{"compound": "ZnNi2Se4", "space_group": "I41/amd", "method": "DFT-HSE06", "DOS near E_F (about ±0.4 eV) [states/eV per atom]": 0.526}
{"compound": "V2GaC", "space_group": "P63/mmc", "system": "ruthenium on the vanadium site, 1 out of 16", "method": "BEEF-vdW", "DOS near E_F (about ±0.4 eV) [states/eV per atom]": 0.605}
{"compound": "NbCoP", "space_group": "Pnma", "method": "DFT-r2SCAN", "DOS near E_F (about ±0.4 eV) [states/eV per atom]": 0.686}
{"compound": "Mg3Y3PtGa2", "space_group": "P31m", "method": "HISS", "DOS near E_F (about ±0.4 eV) [states/eV per atom]": 0.556}
{"compound": "HfW2AlC2", "space_group": "P63/mmc", "method": "DFT-PBEsol", "DOS near E_F (about ±0.4 eV) [states/eV per atom]": 0.430}
{"compound": "BaPdSbO6", "space_group": "P312", "system": "neutral oxygen vacancy, supercell size: 27 atoms", "method": "BLYP", "DOS near E_F (about ±0.4 eV) [states/eV per atom]": 0.553}
{"compound": "VSnS4", "space_group": "P21/c", "system": "neutral S-on-V antisite, 24-atom cell", "method": "DFT-r2SCAN", "DOS near E_F (about ±0.4 eV) [states/eV per atom]": 0.306, "spin polarization ratio near the Fermi energy [%]": 45.04, "net spin magnetization integrated over the cell [Bohr magnetons]": 3.152, "largest local magnetic moment (spin contribution) [Bohr magnetons]": 1.628}
{"compound": "Ba4Au3", "space_group": "C2/m", "method": "DFT-r2SCAN", "DOS near E_F (about ±0.4 eV) [states/eV per atom]": 0.696, "shear modulus (VRH average) [GPa]": 8.70, "Young's modulus (Voigt–Reuss–Hill average) [GPa]": 22.93, "Poisson's ratio (Hill)": 0.318, "longitudinal sound speed in the polycrystalline material [km/s]": 2.259, "isotropic aggregate V_S [km/s]": 1.167}
{"compound": "W2Ru3Ir3", "space_group": "Pm", "method": "DFT-r2SCAN", "DOS near E_F (about ±0.4 eV) [states/eV per atom]": 0.502}
{"compound": "BaSbAs", "space_group": "P3m1", "system": "nickel on the arsenic site, 1 out of 9", "method": "DFT-HSE06", "DOS near E_F (about ±0.4 eV) [states/eV per atom]": 0.311}
{"compound": "TiTaC2", "space_group": "P4mm", "system": "lead on the tantalum site (site 1 of 3), 1 out of 12", "method": "DFT-r2SCAN", "DOS near E_F (about ±0.4 eV) [states/eV per atom]": 0.279}
{"compound": "Ba2Ir3O9", "space_group": "I23", "system": "strontium on the barium site, 1 out of 4", "method": "r²SCAN+SOC", "DOS near E_F (about ±0.4 eV) [states/eV per atom]": 0.488}